formula; symmetry; case; functional; remark; result
tetragonal Sc2TiSnN; P4/mmm; -; r²SCAN; -; formation energy -1.19 eV/atom
triclinic C15H18N4; P-1; -; r²SCAN+rVV10 shifted to the HSE06 gap; -; "index of refraction at 589 nm for light polarized almost perpendicular to the ac-plane 1.57; RI at 589 nm (vibration direction 37° from a) 1.86; principal refractive index at 589 nm (axis inclined 37° to c) 3.61"
rhombohedral BaSrMgRh; R3m; -; r²SCAN+rVV10; -; "electric field gradient Vzz at Ba -2.15 ×10²¹ V/m²; ηQ(Ba) 0.00; modulus of the barium nuclear quadrupole coupling e²Qq/h 12.3 MHz; position of the highest-frequency peak in the barium NQR spectrum 6.14 MHz; electric field gradient Vzz at Sr 0.84 ×10²¹ V/m²; ηQ(Sr) 0.00"
tetragonal CaY2Zn3; P4/mmm; -; r²SCAN; -; g(EF) 0.70 per eV per atom
monoclinic RbLi2(OH)3; P21/m; -; r²SCAN; -; "distance between the nearest oxygen and hydrogen atoms 0.96 angstrom; distance between the nearest lithium and oxygen atoms 1.91 angstrom; distance between the nearest rubidium and oxygen atoms 2.88 angstrom"
triclinic C11H14OS; P-1; -; r²SCAN+rVV10; -; "energy above the convex hull 120 meV atom⁻¹; cohesive energy (E_coh) 4.71 eV/atom; ρ_calc 1.32 g/cm³"
orthorhombic ZrHfPd2; Cmmm; -; PET-MAD-S 1.6 (machine-learned potential); -; "elastic modulus C11 121.4 GPa; elastic modulus C12 128.8 GPa; elastic modulus C13 123.9 GPa; elastic modulus C33 183.2 GPa; elastic modulus C44 35.57 GPa"
As6Ge6Sb13Se75 glass; -; -; r²SCAN+rVV10; "a learned potential made the glass; this method failed its lab check; its conductivities tend to be low"; "κAF(300 K) 0.140 W m-1 K-1; α(300 K) 0.107 mm²/s"
YbFe2P2; I4/mmm; -; r²SCAN; -; "electric field gradient Vzz at Fe -0.39 ×10²¹ V/m²; ηQ(Fe) 0.00; electric field gradient Vzz at P 5.41 ×10²¹ V/m²; ηQ(P) 0.00"
Cs2LiCdSb2; Ibam; -; r²SCAN+rVV10; -; "modulus of the antimony nuclear quadrupole coupling e²Qq/h 105 MHz; position of the highest-frequency peak in the antimony NQR spectrum 30.2 MHz"
CoRu3; P-6m2; -; r²SCAN; -; "electron occupation of the 3d subshell per cobalt atom 7.7; occupied Co 3d band center relative to the Fermi level -2.55 eV; electron occupation of the 4d subshell per ruthenium atom 7.2; occupied Ru 4d band center relative to the Fermi level -3.30 eV"
monoclinic MgRhZn; Pm; -; HSE; -; average volume per atom 15.0 Å3/atom
hexagonal HfNi3; P63/mmc; -; r²SCAN; -; mean imaginary part of the interband dielectric function from 800 to 2500 nm 32
trigonal Hf2SnS2Se4; P3m1; substitutional arsenic impurity at the selenium site (AsSe) (site 2 of 4), site fraction 1/16; r²SCAN+D3(BJ)-ATM; doubtful: the moment doesn't fit the electron count, so bands are partly filled on this k-mesh; "cell spin magnetic moment 0.556 μ_B; max. atomic spin moment ms 0.143 μ_B"
triclinic LiCu5Mg3Zn4Al4Se16; P1; -; DD-r²SCANH with spin-orbit coupling; -; calculated Eg 2.32 eV
cubic Cu3AsS4; P-43m; substitutional tin impurity at the copper site (SnCu), site fraction 1/12; GGA-PBEsol; -; D(E) averaged from about 0.4 eV below to about 0.4 eV above EF 0.384 states/eV per atom